Compound  Space group  System  Functional  Remark  Result  experimental value
AlAs₀.₈₇₅P₀.₁₂₅/Ge heterojunction, coherently strained to (110)-oriented Ge  -  -  HSE06+SOC  this method failed a lab check: barrier for electrons  barrier height for electrons going from AlAs₀.₈₇₅P₀.₁₂₅ to Ge 0.039 eV  -
YAgHfS₄(110) slab  Imma  terminated by half a plane of Ag, with S beneath, from the bulk band edges  HSE06  -  CBM depth below vacuum 4.18 eV  -
ScMg₂Sn₃  Cmmm  -  r²SCAN  -  absorption cross section per particle volume (C_abs/V) for a small sphere immersed in water, 400 to 700 nm 12 μm²/μm³; absorption cross section per particle volume (C_abs/V) for a small sphere immersed in water, 700 to 1350 nm 3.9 μm²/μm³  -
Ba₂FeRh₄B₄  Fmmm  -  r²SCAN  -  maximum atomic magnetic moment μ_max 2.45 Bohr magnetons; μ0M 0.00 T; absolute value of the spin polarization at EF 0.00 %; E(lowest non-FM order) − E(FM) -54 meV per magnetic atom  -
Y₃In₂Te₆  C2/m  -  r²SCAN+rVV10  -  DOS(EF) (with SOC) 0.37 per eV per atom  -
Sr₂Pt₃CuSb₄  P-4m2  -  r²SCAN  -  average QTAIM atomic volume of Sr 19.3 Å³; average QTAIM atomic volume of Pt 26.3 Å³; average QTAIM atomic volume of Cu 16.6 Å³; average QTAIM atomic volume of Sb 24.5 Å³  -
Sc2Rh4GaSn  R-3m  -  r²SCAN  -  total magnetic moment per atom 0.06 Bohr magnetons per atom  -
Mn3Cr3Te2O16  P1  -  r²SCAN+U shifted to the HSE06 gap  -  long-wavelength refractive index 2.29; electronic dielectric constant 5.25; real refractive index (589 nm) 2.58; optical birefringence (λ → ∞) 0.158; double refraction for 589 nm light 0.316; optical absorption edge at 1 μm⁻¹ (direct transitions only) 1.68 eV  -
NiAlAs  F-43m  -  SCAN  -  volume per atom 14.5 Å^3/atom  -
gamma-CaP₂O₆  Cc  -  r²SCAN  -  longitudinal e_max 0.21 C m⁻²; effective d33 along the optimum direction 3.2 pC/N; largest piezoelectric shear constant d 5.8 pC/N; magnitude of dh 0.3 pC/N; maximum g33 over all directions 60.3 mV m/N; maximum thickness-mode electromechanical coupling coefficient k_t² 0.7 %  -
BaSnScNbO₆  R3m  -  SevenNet-0 (machine-learned potential)  -  shear modulus (VRH average) 38.72 GPa; VRH Young's modulus 104.2 GPa; ν_VRH 0.345; polycrystalline longitudinal elastic wave velocity vl 5.408 km s⁻¹; vt (polycrystal) 2.628 km s⁻¹; Debye temperature from elastic constants 360.4 K  -
Ca₄Mg[B₄O₆(OH)₆](CO₃)₂  C2/m  -  r²SCAN+rVV10  -  energy above the ground-state hull 32 meV atom⁻¹; cohesive energy 5.67 eV atom⁻¹; ρ 2.82 g/cc  density 2.77 g/cm³ (borcarite)
Y3HfGa12  P4/mmm  -  r²SCAN  -  absorption cross section per particle volume (C_abs/V) for a small sphere immersed in water, 400 to 700 nm 10 μm²/μm³; absorption cross section per particle volume (C_abs/V) for a small sphere immersed in water, 700 to 1350 nm 3.8 μm²/μm³  -
Lu2O2(O2)  C2/m  -  r²SCAN  -  stiffness matrix element C11 297 GPa; stiffness matrix element C12 146 GPa; stiffness matrix element C13 121 GPa; stiffness matrix element C22 250 GPa; stiffness matrix element C23 126 GPa; stiffness matrix element C33 242 GPa  -
Pd₂SnO₆  C2/m  -  r²SCAN+rVV10  -  shear elastic modulus 54.2 GPa; elastic modulus 135 GPa; lateral contraction ratio ν 0.24; ρ 6.71 g/cc; B 53.5 GPa; elastic anisotropy index Aᵁ 6.2  -
ReCO₄N₃H₆  P-1  -  r²SCAN+rVV10  -  average QTAIM atomic volume of Re 11.4 Å³; average QTAIM atomic volume of C 4.0 Å³; average QTAIM atomic volume of O 17.2 Å³; average QTAIM atomic volume of N 15.7 Å³; average QTAIM atomic volume of H 2.8 Å³  -
BaSr₂CaSe₄  P2/m  -  r²SCAN  -  lowest ω_opt(Γ) (< 0 if imaginary) 65.29 cm⁻¹  -
Rh5ZnGa6  Immm  -  r²SCAN  -  wavelength of the reflectance dip 580 nm; reflectance at the dip 45 %  -
MgAg3Sn  Cmcm  -  r²SCAN  -  Im ε_inter at ħω = 3 eV 12; Im ε_inter at ħω = 5 eV 3.5  -
YZnPO  R-3m  Al on Zn's site, in the growth that favours it most  r²SCAN with HSE06 band edges  -  formation energy with the Fermi level at midgap 1.51 eV  -
Tl₃SbS₄  P-1  p-type carriers  r²SCAN+SOC  -  Seebeck coefficient S at T = 600 K and doping concentration 1e+18 cm⁻³ 666 uV/K; Seebeck coefficient S at T = 600 K and doping concentration 1e+19 cm⁻³ 468 uV/K; Seebeck coefficient S at T = 600 K and doping concentration 1e+20 cm⁻³ 271 uV/K; Seebeck coefficient S at T = 600 K and doping concentration 1e+21 cm⁻³ 89 uV/K  -
olivine-type Mg₂SiS₄  -  S antisite on the Si site  r²SCAN with HSE06 band edges  -  (2+/0) level relative to the valence band maximum 1.31 eV; (2+/0) level's depth below the conduction band minimum 2.71 eV; (0/1-) level relative to the valence band maximum 2.29 eV; (0/1-) level's depth below the conduction band minimum 1.73 eV; (1-/2-) level relative to the valence band maximum 2.54 eV; (1-/2-) level's depth below the conduction band minimum 1.49 eV  -
Ba₂YCu₂InO₇  P4/mmm  -  r²SCAN  -  Néel temperature TN 214 K; mean-field ordering temperature 372 K; paramagnetic Curie temperature θp -337 K; spin-wave bandwidth 485 meV; largest spin-wave velocity 140 km s⁻¹; lowest magnon propagation speed 4.0 km s⁻¹  -
RbAl(SO4)2  P-3m1  electrons  HSE06+SOC  -  Seebeck coefficient S at T = 900 K and doping concentration 1e+18 cm⁻³ -552 uV/K; Seebeck coefficient S at T = 900 K and doping concentration 1e+19 cm⁻³ -355 uV/K; Seebeck coefficient S at T = 900 K and doping concentration 1e+20 cm⁻³ -170 uV/K  -